According to optB86b-vdW, rock-salt CaO [Fm-3m] has a cell volume V of 110.4 Å³ and a number of atoms in the cell of 8.